The fluorine–oxygen complex (F_i–O_i) in 4H-silicon carbide (P63mc) was studied in r2SCAN, where its transition level above valence band (+1/-1) equals 0.64 eV. ZnPt4La2Sb3 (P-4m2) was studied in r2SCAN, where its states at Fermi level with spin-orbit coupling equals 0.45 per eV per atom. CaMnP4O12 (C2/c) (at 300 K) was studied in r²SCAN+U, where its lattice thermal conductivity within one 100 nm grain (a) equals 0.94 W/(m K). Within r2SCAN, InCuMg4 (C2/c) is found to have a plasma frequency of 5.45 eV, a rms Fermi velocity of 8.44 ×10⁵ m/s, a resistivity times mean free path of 15.2 ×10⁻¹⁶ Ω m², a lowest plasma frequency of 4.96 eV, a highest plasma frequency of 5.83 eV and a resistivity times mean free path along best axis of 13.7 ×10⁻¹⁶ Ω m². Within r²SCAN+U, RaUP2O8 (C2/c) is found to have a sizes of spin moments (with spin-orbit coupling, U) of 1.63 μB and a net spin moment (with spin-orbit coupling) of 1.90 μB per formula unit. Ca2N2S (C2/c) was studied in r2SCAN, where its mean phonon frequency (Ca) equals 185 cm-1, its mean phonon frequency (N) equals 450 cm-1 and its mean phonon frequency (S) equals 223 cm-1. Sn2InAl2PtSr3 (Amm2) was studied in PET-OMAD-S (machine-learned potential), where its volume equals 25.2 Å³ per atom. CuNaTe2 (P21/c) was studied in r²SCAN+rVV10, where its shear modulus equals 16 GPa and its Young's modulus equals 42 GPa.